At the r2SCAN+U+rVV10 level, Na₂AgMnBr₆ (space group P1, #1) shows an Ag 4d electron count per atom (filled states) of 9.7, a band center ε_4d − EF of occupied Ag states of -3.09 eV, a Mn 3d electron count per atom (filled states) of 5.2, a band center ε_3d − EF of occupied Mn states of -3.81 eV, a Br 4p electron count per atom (filled states) of 5.6 and a band center ε_4p − EF of occupied Br states of -2.11 eV. According to r²SCAN, Ta5Cr4Fe (space group P4/mmm) has a ⟨V_Bader⟩(Ta) of 15.9 Å³, a ⟨V_Bader⟩(Cr) of 13.3 Å³ and a ⟨V_Bader⟩(Fe) of 14.3 Å³. According to HSE06, GdBiCuO4 (space group I4mm) has a calculated min. direct gap of 2.59 eV and a calculated band gap with SOC of 2.44 eV. At the r²SCAN level, Au₄In₃Sn (space group I4/mmm, #139) shows an absorptive part of the interband relative permittivity at 3 eV of 4.6 and an absorptive part of the interband relative permittivity at 5 eV of 3.4. According to r²SCAN, Zr₃SiC (space group Cmcm, #63) has a volumetric mass density of 6.04 g cm⁻³, a formation energy with respect to competing phases of 29 meV/atom, an atomisation energy per atom of 6.75 eV atom⁻¹ and a DOS at the Fermi level of 0.52 per eV per atom. According to r2SCAN with HSE06 band edges, interstitial Mg in MgCd3O4 (space group Pmmm) (remark: further charges may be stable) has a (2+/+) thermodynamic transition level above the valence band edge of 1.27 eV, a (2+/+) thermodynamic transition level below the conduction band edge of 0.01 eV and a (+/0) thermodynamic transition level below the conduction band edge of 0.00 eV. According to HISS+SOC, YIrAl4Si2 (space group P4/mmm) has a DOS near EF (about ±0.2 eV) of 0.167 states/eV per atom. At the r2SCAN + SOC level, electrons as charge carriers in Cu₂ZnSnTe₂Se₂ (space group Fmm2, #42) (remark: The undoped crystal's own electrons and holes change the coefficient by 10 μV/K or more up to 10²⁰ per cm³ at 300 K, up to 10²⁰ at 600 K and up to 10²⁰ at 900 K, and the second set's often at heavier doping and lower temperature too. Those values, of which some even have their sign reversed, hang on the overlap, and on giving electrons and holes the same relaxation time. r2SCAN can close a real gap. HSE06 gives these bands a gap of 0.19 eV) shows a Seebeck coefficient (1e+18 cm⁻³ doping, 300 K) of 16 μV K⁻¹, a Seebeck coefficient (1e+19 cm⁻³ doping, 300 K) of 12 μV K⁻¹, a Seebeck coefficient (1e+20 cm⁻³ doping, 300 K) of -30 μV K⁻¹ and a Seebeck coefficient (1e+21 cm⁻³ doping, 300 K) of -22 μV K⁻¹. According to r²SCAN, Rb2KMg2F7 (space group I4/mmm) has an energy separation ΔE to the next valence band of 0.00 eV. At the r2SCAN with HSE06 band edges level, the point defect F_S in BaCu₂GeS₄ (space group P3₁21, #152) (site 6c at 0.05 0.53 0.05) shows a (+/-) thermodynamic transition level above the valence band edge of 1.29 eV and a (+/-) thermodynamic transition level below the conduction band edge of 1.10 eV. At the HSE06 level, a nearest-neighbor Y_Ti–Mg_Ti pair in anatase titania shows an association energy (energy cost of separating the pair) for Mg_Ti× + Y_Ti′ ⇌ (Mg_Ti–Y_Ti)′ of 0.52 eV and an association energy (energy cost of separating the pair) for Mg_Ti′′ + Y_Ti′ ⇌ (Mg_Ti–Y_Ti)′′′ of -0.16 eV. At the r²SCAN level, PdAg2Au4 (space group Cmmm) shows an absorption cross section per unit volume of a small sphere in water from 400 to 700 nm of 28 μm²/μm³ and an absorption cross section per unit volume of a small sphere in water from 700 to 1350 nm of 3.4 μm²/μm³. According to r²SCAN, Sr₂GaRuO₆ (010) (space group C2/m, #12) has a surface formation energy of 1.33 J m-2. According to r²SCAN, Hf₆SnSb₂ (space group P-62m, #189) has a Sb 5s electron count per atom (filled states) of 1.4, a band center ε_5s − EF of occupied Sb states of -10.92 eV, a Sb 5p electron count per atom (filled states) of 3.6 and a band center ε_5p − EF of occupied Sb states of -4.31 eV. According to r²SCAN, RuPtP (space group F-43m) (+1% biaxial strain in the (110) plane, other dimensions held) has an average nearest-neighbour interatomic distance of 2.421 Å, a d_min(Pt–first shell) of 2.424 Å and a distance from platinum to the furthest atom in its first coordination sphere of 2.435 Å. At the r2SCAN with HSE06 band edges level, Cu vacancy in YCuTeS (space group P21/c) shows a (0/-) thermodynamic transition level above the valence band edge of 0.01 eV and a (0/-) thermodynamic transition level below the conduction band edge of 1.12 eV. According to r²SCAN, titanium monophosphide (TiP) (space group P6₃/mmc, #194) has a ⟨V_Bader⟩(Ti) of 9.7 Å³ and a ⟨V_Bader⟩(P) of 22.0 Å³. According to r²SCAN, Y₁₂O₁₂(CN₂)₄TeSe (space group P-3m1, #164) has a V/N of 15.0 Å3/atom. According to r2SCAN+rVV10, ordered CuIn₀.₅Al₀.₅Te₂ (space group I-42m, #121) has a vibrational Helmholtz free energy at 50 K of 25 meV/atom, a vibrational Helmholtz free energy at 100 K of 18 meV/atom, a vibrational Helmholtz free energy at 200 K of -7 meV/atom, a vibrational Helmholtz free energy at 298 K of -43 meV/atom, a vibrational Helmholtz free energy at 600 K of -198 meV/atom and a vibrational Helmholtz free energy at 1000 K of -462 meV/atom. At the BEEF-vdW level, Co₅NiSi₆ (space group C2/m, #12) (remark: doubtful: it includes the strain energy of another functional's geometry) shows a ΔEf of -0.35 eV atom⁻¹. According to r2SCAN+U, Cs₃Fe₃(BO₃)₄ (space group P-43m, #215) has a shear modulus G of 21 GPa and a modulus of elasticity of 56 GPa. According to r²SCAN, the 2p core orbital of titanium in ordered PbZr₀.₇₅Ti₀.₂₅O₃ (space group I4mm, #107) (reference: titanium, in space group 194) has a core-level binding energy referenced to the VBM of 455.49 eV, a core-level shift of 1.69 eV, a core-level binding energy shift due to initial-state effects of -0.13 eV and a screening contribution to the core-level shift of 1.82 eV. According to r²SCAN, Sc₂CO (space group Pmmn, #59) has a DOS(EF) of 0.020 per eV per atom. According to r²SCAN, CaPd2GeSi (space group P4/nmm) has a ρλ product along the least favorable axis of 31.0 ×10⁻¹⁶ Ω m².